Calculated properties

According to r²SCAN, michenerite (BiPdTe) has a unit cell volume of 304.1 Å³ and a number of atoms in the cell of 12.

At the r²SCAN level, orthorhombic CoN2V (Pna21) shows a unit cell volume of 171.4 Å³ and a number of atoms in the cell of 16.